- HfTiCrMn3 (P63mc): DFT (r2SCAN) cell volume V (12 atoms) 177.8 Å³
- YMgIr (Pnma): DFT (r2SCAN) conventional cell volume (12 atoms) 244.9 Å³
- vanadium(II) fluoride (VF2) (P42/mnm): DFT (PBE) volume of the conventional unit cell 76.63 Å³, number of atoms in the cell 6, volume per atom 12.77 Å³
- SnSiAs2 (I-42d): AM05 cell volume V 372.3 Å³, number of formula units Z 4
- otavite (cadmium carbonate): DFT-LDA unit cell volume (hexagonal axes, 30 atoms) 328.6 Å³, volume per atom 10.95 Å³
- LiVO2 (C2/m): r²SCAN+U cell volume V 71.52 Å³, number of atoms in the cell 8, volume per atom 8.940 Å³
- GaTaC2 (P63mc): DFT (r2SCAN) unit cell volume (Z = 2) 108.5 Å³
- LaAlH6 (Fm-3m): hybrid DFT (HSE06) volume of the unit cell 510.0 Å³, number of formula units Z 4, volume per atom 15.94 Å³